First-principles data

We ran r2SCAN meta-GGA on tetragonal Pd3RhLa2P4 [P-4m2] and found that its average QTAIM atomic volume of La is 20.3 Å3, its average QTAIM atomic volume of Rh is 17.8 Å3, its average QTAIM atomic volume of Pd is 17.1 Å3 and its average QTAIM atomic volume of P is 17.0 Å3.

When tetragonal AuPdNb2 [P4/mmm] is calculated with r2SCAN meta-GGA, the average QTAIM atomic volume of Nb is 14.5 Å3, the average QTAIM atomic volume of Pd is 17.4 Å3 and the average QTAIM atomic volume of Au is 20.1 Å3.

When Ti4ZnGa5 [P4/m] is calculated with r2SCAN meta-GGA, the average QTAIM atomic volume of Ti is 11.7 Å3, the average QTAIM atomic volume of Zn is 17.1 Å3 and the average QTAIM atomic volume of Ga is 18.1 Å3.

When tetragonal ZnNi9Nb2 [P4/mmm] is calculated with r2SCAN meta-GGA, the average QTAIM atomic volume of Nb is 12.1 Å3, the average QTAIM atomic volume of Ni is 11.7 Å3 and the average QTAIM atomic volume of Zn is 10.8 Å3.

We ran r2SCAN meta-GGA on tetragonal Rh2Mg9La [I41/amd] and found that its average QTAIM atomic volume of La is 29.5 Å3, its average QTAIM atomic volume of Mg is 11.6 Å3 and its average QTAIM atomic volume of Rh is 59.4 Å3.

We ran r2SCAN+rVV10 on Cs3As2S4 [C2/c] and found that its average QTAIM atomic volume of Cs is 38.0 Å3, its average QTAIM atomic volume of As is 23.5 Å3 and its average QTAIM atomic volume of S is 35.9 Å3.

We ran r2SCAN+rVV10 on monoclinic C3HF6KO4S2 [C2/c] and found that its average QTAIM atomic volume of K is 20.0 Å3, its average QTAIM atomic volume of H is 5.0 Å3, its average QTAIM atomic volume of C is 6.9 Å3, its average QTAIM atomic volume of O is 17.4 Å3, its average QTAIM atomic volume of S is 6.8 Å3 and its average QTAIM atomic volume of F is 15.1 Å3.

We ran r2SCAN meta-GGA on CaLaMg4Ir2 [Amm2] and found that its average QTAIM atomic volume of Ca is 15.3 Å3, its average QTAIM atomic volume of La is 25.9 Å3, its average QTAIM atomic volume of Mg is 11.2 Å3 and its average QTAIM atomic volume of Ir is 47.3 Å3.

When cubic AlZnPdRu [F-43m] is calculated with r2SCAN meta-GGA, the average QTAIM atomic volume of Ru is 19.6 Å3, the average QTAIM atomic volume of Pd is 18.2 Å3, the average QTAIM atomic volume of Zn is 10.5 Å3 and the average QTAIM atomic volume of Al is 5.8 Å3.

We ran r2SCAN meta-GGA on rhombohedral Co15Fe2La2 [R-3m] and found that its average QTAIM atomic volume of La is 19.3 Å3, its average QTAIM atomic volume of Fe is 11.3 Å3 and its average QTAIM atomic volume of Co is 12.8 Å3.

When Ag5Au2Ge [Pbam] is calculated with r2SCAN meta-GGA, the average QTAIM atomic volume of Ag is 16.5 Å3, the average QTAIM atomic volume of Au is 20.1 Å3 and the average QTAIM atomic volume of Ge is 16.5 Å3.

We ran r2SCAN+rVV10 on monoclinic Ag3Sb2F18 [P21/c] and found that its average QTAIM atomic volume of Ag is 14.0 Å3, its average QTAIM atomic volume of Sb is 8.2 Å3 and its average QTAIM atomic volume of F is 14.0 Å3.